| compound | symmetry | functional | remark | result |
|---|---|---|---|---|
| Heusler MnFe2Si | - | HSE06 | doubtful | unit cell volume (16 atoms) 198.4 Å³; volume per atom 12.40 Å³ |
| W5RuNi2 | P-4m2, No. 115 | HSE06 | - | unit cell volume 113.4 Å³; number of atoms in the cell 8 |
| Ca2SF2 | I4/mmm | r2SCAN | - | unit cell volume 164.5 Å³; number of formula units Z 2; volume per atom 16.45 Å³ |
| KCd2InTe3Se | Cm, No. 8 | r2SCAN | - | unit cell volume 567.8 Å³; number of atoms in the cell 16 |
| TaMoN | P4/nmm, No. 129 | LDA | - | unit cell volume (Z = 2) 71.21 Å³; volume per atom 11.87 Å³ |
| Au3InSbBi | P21/m, No. 11 | PBEsol | - | unit cell volume (Z = 2) 267.7 Å³; volume per atom 22.31 Å³ |
| Rh3PtH | Pm-3m, No. 221 | r2SCAN | - | unit cell volume 58.90 Å³; number of atoms in the cell 5 |
| Na4GeO4 | P-1, No. 2 | r2SCAN | - | unit cell volume 241.7 Å³; number of atoms in the cell 18 |
| pyrochlore AlF3 | - | r2SCAN | - | unit cell volume (64 atoms) 894.1 Å³; volume per atom 13.97 Å³ |
| Sc6S5 | C2/m, No. 12 | r2SCAN | - | unit cell volume 410.5 Å³; number of formula units Z 2 |
| Sr2NbPbO6 | P4/mmm, No. 123 | MACE-MPA-0 (machine-learned potential) | - | unit cell volume (Z = 1) 153.9 Å³ |
| As2SeS2 | P21/c, No. 14 | r2SCAN+rVV10 | - | unit cell volume (20 atoms) 486.0 Å³ |
| Pb4FeRuTa2O12 | I4/mmm | r2SCAN | - | unit cell volume 515.6 Å³; number of formula units Z 2 |
| ZrHf2CuN | P4/mmm, No. 123 | LDA | - | unit cell volume 79.08 Å³; number of formula units Z 1 |
| Y5CuGa4 | P4/mmm, No. 123 | PET-MAD-S 1.6 (machine-learned potential) | - | unit cell volume (Z = 1) 223.2 Å³; volume per atom 22.32 Å³ |
| Ra2MnGe2O7 | P-421m, No. 113 | r2SCAN+U | - | unit cell volume (Z = 2) 420.7 Å³ |
| Ca5Rh3 | P63/mcm, No. 193 | r2SCAN | - | unit cell volume 382.6 Å³; number of formula units Z 2; volume per atom 23.91 Å³ |
| YNbO4 | I-4m2, No. 119 | MACE-MPA-0 (machine-learned potential) | - | unit cell volume 184.2 Å³; number of formula units Z 2 |
| K2CuGa3Se6 | C2/c, No. 15 | r2SCAN+rVV10 | - | unit cell volume (Z = 8) 2475 Å³ |
| RbLaZr2O6 | P4/mmm, No. 123 | SevenNet-l3i5 (machine-learned potential) | - | unit cell volume (Z = 1) 147.3 Å³; volume per atom 14.73 Å³ |
| Ta6PtSb | Pm-3, No. 200 | r2SCAN | - | unit cell volume 142.6 Å³; number of atoms in the cell 8; volume per atom 17.82 Å³ |
| CdSn2SSe2 | P3m1, No. 156 | LDA | - | unit cell volume 140.0 Å³; number of formula units Z 1 |
| Ni5Ti(PO4)6 | R3, No. 146 | r2SCAN+U | - | unit cell volume (hexagonal axes) 1268 Å³; number of atoms in the cell 108 |
| SnO2 | Ama2, No. 40 | SOGGA | - | unit cell volume (24 atoms) 531.0 Å³ |